{"compound": "beta-BiFeO3", "space_group": "Pnma", "method": "r2SCAN+U", "magnetic moment [μB/formula unit]": 0.00}
{"compound": "C15 ZrZn2", "space_group": "Fd-3m", "method": "r2SCAN+D3", "magnetic moment [μB/formula unit]": 1.09}
{"compound": "manganese disulfide", "space_group": "Pnma", "method": "PBE", "magnetic moment [μB/formula unit]": 0.00}
{"compound": "GdZnSn2", "space_group": "P4/nmm", "method": "r2SCAN", "magnetic moment [μB/formula unit]": 0.00}
{"compound": "RbTlF2", "space_group": "P4/nmm", "method": "r2SCAN+rVV10", "magnetic moment [μB/formula unit]": 0.00}
{"compound": "Ba3Cu2Te", "space_group": "P3m1", "method": "r2SCAN", "magnetic moment [μB/formula unit]": 0.00}
{"compound": "Co2Ni11In9", "space_group": "C2/m", "method": "PBE", "magnetic moment [μB/formula unit]": 0.00}
{"compound": "BaNi", "space_group": "P63/mmc", "method": "r2SCAN+rVV10", "magnetic moment [μB/formula unit]": 0.00}
{"compound": "Mn8Co", "space_group": "I4/mmm", "method": "r2SCAN", "magnetic moment [μB/formula unit]": 0.00}
{"compound": "NdOAt", "space_group": "P4/nmm", "method": "LDA+U", "remark": "another spin order may be lower", "magnetic moment [μB/formula unit]": 3.00}
{"compound": "α-MoCl3", "space_group": "C2/m", "method": "rVV10", "magnetic moment [μB/formula unit]": 0.00}
{"compound": "K2Rh3S4", "space_group": "Fmmm", "method": "r2SCAN", "magnetic moment [μB/formula unit]": 0.00}
{"compound": "Sr7Mg16PdP16", "space_group": "Cm", "method": "r2SCANh", "remark": "the magnetic order is undecided", "magnetic moment [μB/formula unit]": 0.00}
{"compound": "Co5Ni7", "space_group": "Cmmm", "method": "r2SCAN", "magnetic moment [μB/formula unit]": 14.25}
{"compound": "K2Mn7S8", "space_group": "C2", "method": "r2SCAN", "magnetic moment [μB/formula unit]": 5.00}
{"compound": "Ca2CdIn", "space_group": "Fm-3m", "method": "PBEsol", "magnetic moment [μB/formula unit]": 0.00}